Crystal; Symmetry; Case; Theory; Remark; Result
B6 Br1 Cs3 H12 S4; P63mc; -; r2SCAN; -; "position of the strongest infrared absorption band 1084 cm^-1; intensity of the strongest IR band 1212 km/mol; total integrated IR intensity 6870 km/mol; highest longitudinal-optic (LO) polar mode frequency 2532 cm^-1"
Be2Si2As3P; C2; C on P's site, in the growth that favours it most; r2SCAN with HSE06 band edges; -; "ΔEf(q = 0) with the Fermi energy at the VBM 2.21 eV; ΔEf(q = -1) with the Fermi energy at the VBM 2.26 eV"
YAl3N4; P-43m; -; r2SCAN; -; "density ρ 3.85 g/cm³; energy above the convex hull of competing phases 304 meV per atom; E_coh per atom 5.67 eV/atom"
F6 Pd1 Rh1 Tl1; P312; -; r2SCAN; -; "me* (DOS) 33 m_e; conduction band effective density of states Nc at room temperature 4.7e+21 per cm³; splitting between the lowest CB and the next like-spin CB 0.00 eV; hole mass 4.7 m_e; density-of-states mass md* for holes 5.9 m_e; valence band effective density of states Nv at room temperature 3.6e+20 per cm³"
In1 Na1 Te2; Ibam; -; HSE06; -; total magnetic moment per atom 0.0 μB per atom
Ag2 Li1 S4 V1; I-42m; -; r2SCAN; -; formation energy per atom -0.7 eV/atom
CaYZnAl; F-43m; -; r2SCAN; -; "first-neighbor distance r(Ca–Al) 3.15 angstrom; first-neighbor distance r(Ca–Zn) 3.15 angstrom; first-neighbor distance r(Y–Zn) 3.15 angstrom"
C12H6N4O2S2; P21/c; -; r2SCAN+rVV10; -; "ΔE_hull 347 meV per atom; E_coh per atom 5.26 eV/atom; density ρ 1.74 g/cm³"
As4 Be1 Hg1 Sn2; I-4; -; PBEsol; -; "elastic stiffness coefficient c44 40.80 GPa; VRH Poisson's ratio 0.282; isotropic aggregate VP 4.044 km/s; polycrystalline transverse sound velocity 2.229 km/s; elastic Debye temperature θD 253.5 K"
V5Cr4Mn; P4/mmm; -; r2SCAN; -; "CIELAB lightness L* 78; a* -1; b* value -4; C* (CIELAB color) 4"
Ge4SSe3; P21/m; sheet, 1 layer; LDA; -; CBM depth below vacuum 3.7 eV
CaMgGa; Pmmn; -; r2SCAN; -; "3d-projected local density of states at the Fermi level per eV per calcium atom 0.32; 4s-projected local density of states at the Fermi level per eV per gallium atom 0.015; 4p-projected local density of states at the Fermi level per eV per gallium atom 0.77"
ordered Mg0.5Cd0.5Se; R3m; -; r2SCAN+rVV10; -; "Pugh ratio (K/G) 3.34; speed of sound (longitudinal) 4.02 km/s; shear wave velocity 1.86 km/s; average sound speed v_avg 2.10 km/s; Debye temperature TD 208 K; minimum lattice thermal conductivity κ_min 0.48 W m⁻¹ K⁻¹"
As1 O3 Y1; R-3; -; r2SCAN+rVV10; -; CBM effective mass 1.20 m_e
Ag3Mg2SbO6; P3112; -; r2SCAN; -; formation energy per atom -1.6 eV/atom
a-Te-As-Ge (40 at.% As and 10 at.% Ge, balance Te); -; -; r2SCAN+rVV10; a learned potential made the glass; density ρ 5.27 g/cm³
Ba2 Ga1 Te5 Y1; Cmc21; Y vacancy (VY), at the defect's most favorable μ limit; r2SCAN+rVV10 with HSE06 band edges; -; formation energy (EF = Eg/2) 1.65 eV
Ag1 Cu2 Ru1; P2/m; -; LDA; -; cell volume per atom 13 A^3/atom
Mo2 S1 Se2 Te1; Cm; sheet, 3 ML; r2SCAN+D3(BJ); -; cleaving energy 0.5 J/m2
Ba1 Ga4 La1; Immm; -; r2SCAN; -; "elastic stiffness C44 40.7 GPa; elastic stiffness C55 36.6 GPa; elastic stiffness C66 43.1 GPa"
Sc3AuZn2N; Fd-3m; -; r2SCAN; -; "density ρ 7.14 g/cm³; energy above the convex hull of competing phases 56 meV per atom; E_coh per atom 4.31 eV/atom; electronic DOS g(EF) 0.67 per eV per atom"
Cu2 Sn2 Y1; P4/nmm; -; r2SCAN; -; "4d-projected local density of states at the Fermi level per eV per yttrium atom 0.49; 3d-projected local density of states at the Fermi level per eV per copper atom 0.090; 5s-projected local density of states at the Fermi level per eV per tin atom 0.053; 5p-projected local density of states at the Fermi level per eV per tin atom 0.30"
cubic perovskite SrFeO3; Pm-3m; +3% biaxial strain in the (110) plane; SOGGA; -; softest optical mode frequency at q = 0 (negative if unstable) 128.3 cm^-1
Cl3 Ti1(001); C2/c; terminated by 3 Cl over 2 Ti, pattern: 1 of 2 that end so; r2SCAN+U+rVV10; -; surface energy γ 0.1 J/m2